Compound; Symmetry; Method; Cell volume [Å³]; Number of atoms in the cell; Volume per atom [Å³]
Sr3ZnAl3Si2; #189; MACE-MPA-0 (machine-learned potential); 206.3; 9; 22.92